At the r2SCAN with HSE06 band edges level, a Ba-on-Cu antisite (Ba<sub>Cu</sub>) in BaCuSeF (P4/nmm, #129) (remark: further charges may be stable) shows a trap level E<sub>t</sub> − E<sub>v</sub> (1+/1-) of 2.16 eV and a trap depth E<sub>c</sub> − E<sub>t</sub> (1+/1-) of 0.38 eV.
According to r2SCAN + spin-orbit coupling, Fe<sub>3</sub>Co<sub>2</sub>Ir (Cmmm, #65) has a magneto-crystalline anisotropy energy density K<sub>MCA</sub> of 1.55 MJ/m³, a magnetocrystalline energy of 0.14 meV per magnetic atom, a μ₀H_K of 1.8 T, a dimensionless magnetic hardness (κ) of 0.63, a theoretical maximum energy product of 976 kJ/m³ and a spin magnetization of 2.22 T.
At the HSE06 hybrid DFT level, CaLaCoFeO<sub>6</sub> (Pc, #7) shows a maximum magnitude of the atomic-sphere moment μ(Fe) of 3.88 μ_B and a maximum magnitude of the atomic-sphere moment μ(Co) of 1.41 μ_B.
According to r2SCAN meta-GGA, SrMg2Au4Zn (R-3m) has a ρ × λ (worst axis) of 31.9 ×10⁻¹⁶ Ω m².
According to r2SCAN+rVV10, PuBr4 (C2/c) has a CBM effective mass of 14.00 m₀.
According to GFN1-xTB (tight binding), NbCo<sub>3</sub>Si<sub>4</sub> (R3, #146) has a V/N of 12.8 A^3/atom.
At the r2SCAN meta-GGA level, LaPdScSe<sub>3</sub> (P2<sub>1</sub>/m, #11) shows a heat of formation of -1.78 eV/atom.
At the r2SCAN meta-GGA level, nickel(II) metavanadate (C2/m, #12) shows a bulk modulus B of 57 GPa.
According to HSE06 hybrid DFT, a Mg monovacancy (V<sub>Mg</sub>) in ordered MgTe<sub>0.5</sub>Se<sub>0.5</sub> (P3m1, #156) (1a site at (0, 0, 0)) has a trap level E<sub>t</sub> − E<sub>v</sub> (1-/2-) of 0.95 eV and a trap depth E<sub>c</sub> − E<sub>t</sub> (1-/2-) of 1.71 eV.
According to r2SCAN+rVV10, amorphous Hf50Ti33W17 oxide (remark: a learned potential made the glass) has a Cahill-Pohl minimum thermal conductivity at 300 K of 0.87 W/m·K, a high-temperature limit of the Cahill-Pohl minimum thermal conductivity of 0.95 W/m·K, a longitudinal acoustic velocity of 4.50 km/s and a transverse sound velocity of 2.42 km/s.
At the r2SCAN meta-GGA level, SrBi<sub>3</sub> (Pm-3m, #221) shows a ρ(300 K) of 43.0 uOhm cm.
According to r2SCAN+rVV10, CdBeTe<sub>2</sub> (Pna2<sub>1</sub>, #33) has a distance to the convex hull of 18 meV atom⁻¹, an atomization energy per atom of 3.03 eV/atom, a mass density of 5.63 g/cm3 and a formation energy with SOC of -0.462 eV/atom.
According to HSE06 hybrid DFT, PtV<sub>2</sub>Se<sub>6</sub> (C2/m, #12) has a computed VBM–CBM gap of 0.00 eV.
At the r2SCAN meta-GGA level, Sc<sub>3</sub>GeSe<sub>2</sub> (Immm, #71) shows a total magnetic moment per atom of 0.00 μB per atom.
At the r2SCAN meta-GGA level, Co<sub>2</sub>UN<sub>2</sub> (Cmcm, #63) shows a heat of formation of -0.79 eV/atom.
At the GGA-PBEsol level, the (001) face of IrPTe (Pbca, #61) (18.3-Å-thick slab) shows a surface energy σ of 0.88 J/m^2.
According to r2SCAN meta-GGA, LaRhIrAl<sub>5</sub> (Imm2, #44) has a 5d orbital population per Ir atom (occupied states) of 8.2, a centroid of the occupied Ir 5d PDOS (E<sub>F</sub> = 0) of -3.26 eV, a 3p orbital population per Al atom (occupied states) of 2.1 and a centroid of the occupied Al 3p PDOS (E<sub>F</sub> = 0) of -3.44 eV.
According to GGA-PBEsol, VBiO<sub>5</sub> (C2/c, #15) (+1.5% biaxial (001) strain at constant perpendicular cell length) has a strain-induced change in total energy of 2.385 meV atom⁻¹ and a mean in-plane normal stress in the tension-positive convention of 1.606 GPa.
At the HSE06 hybrid DFT level, InTaN<sub>2</sub> (Pbca, #61) shows a computed VBM–CBM gap of 1.27 eV.
At the GGA-PBEsol level, the (11-20) face of Co<sub>2</sub>AgAl (P-6m2, #187) (5.3-Å-thick slab) shows a work function Φ of 4.32 eV.
According to r2SCAN meta-GGA, BaLa<sub>2</sub>TiN<sub>4</sub> (Cmcm, #63) has an elastic stiffness constant C<sub>11</sub> of 184 GPa, an elastic stiffness constant C<sub>12</sub> of 60.5 GPa, an elastic stiffness constant C<sub>13</sub> of 70.4 GPa, an elastic stiffness constant C<sub>22</sub> of 177 GPa, an elastic stiffness constant C<sub>23</sub> of 65.6 GPa and an elastic stiffness constant C<sub>33</sub> of 196 GPa.
At the r2SCAN meta-GGA level, SrAl2O4 (P21) (remark: without LO-TO splitting) shows a highest optical phonon frequency at Γ of 898 1/cm.
According to r2SCAN meta-GGA, In<sub>3</sub>Ga<sub>3</sub>Sb<sub>2</sub>P<sub>4</sub> (Cm, #8) ((001) biaxial strain, ε = +0.8%) (remark: without LO-TO splitting) has a highest optical phonon frequency at Γ of 340 1/cm.
According to r2SCAN meta-GGA, Ga<sub>i</sub> diffusion in calcium difluoride (Fm-3m, #225) (fluorite-type, charge state +3) (remark: r2SCAN's barrier changed by -0.60 eV from the smaller supercell to the larger, so it may not be converged in the cell's size) has a 3D migration energy barrier E<sub>m</sub> of 1.65 eV.
According to r2SCAN+rVV10 with HSE06 band edges, an In-on-Hg substitution (In<sub>Hg</sub>) in zinc-blende mercuric sulfide (defect formation energy minimized over growth conditions) (remark: Its formation energy is below zero at every Fermi level, so either the crystal takes up this defect in bulk, or a competing phase that would limit it isn't listed) has a defect formation energy E^f for a mid-gap Fermi level of -0.55 eV.
At the r2SCAN + spin-orbit coupling level, TlMnCrCl6 (P312) shows a Cr orbital magnetic moment (spin quantization axis along c) of -0.019 μ_B.
According to r2SCAN+U and HSE06, YMnTeO6 (C2/c) has a frequency of the strongest IR mode of 510 1/cm, an integrated intensity of the strongest infrared absorption band of 1183 km/mol, an infrared intensity sum of 7103 km/mol and a frequency of the highest polar LO mode of 781 1/cm.
At the r2SCAN meta-GGA level, Ba<sub>2</sub>Au<sub>2</sub>In (P4/mbm, #127) shows a λ<sub>dip</sub> (reflectance) of 390 nm and a minimum reflectance of the dip of 33 %.
According to r2SCAN meta-GGA, Y<sub>2</sub>Ru<sub>2</sub>Zn (Immm, #71) has a hyperbolic spectral bandwidth Δ(ħω) of 0.00 eV and an average interband ε₂ between 800 and 2500 nm of 30.
According to r2SCAN + spin-orbit coupling, holes in CaTe3O8 (C2/c) has a thermopower S with 1e+18 carriers/cm³ at 600 K of 735 μV K⁻¹, a thermopower S with 1e+19 carriers/cm³ at 600 K of 537 μV K⁻¹, a thermopower S with 1e+20 carriers/cm³ at 600 K of 338 μV K⁻¹ and a thermopower S with 1e+21 carriers/cm³ at 600 K of 136 μV K⁻¹.
At the r2SCAN meta-GGA level, LiPuRuRh (F-43m, #216) shows a Pu 6d projected DOS at the Fermi level (states/eV per Pu atom) of 0.21, a Pu 5f projected DOS at the Fermi level (states/eV per Pu atom) of 2.20, a Ru 4d projected DOS at the Fermi level (states/eV per Ru atom) of 0.49 and a Rh 4d projected DOS at the Fermi level (states/eV per Rh atom) of 0.39.
According to r2SCAN meta-GGA, BaSn<sub>2</sub>O<sub>3</sub> (Pnn2, #34) has a distance to the convex hull of 98 meV atom⁻¹, an atomization energy per atom of 4.80 eV/atom, a mass density of 5.47 g/cm3 and a formation energy with SOC of -1.948 eV/atom.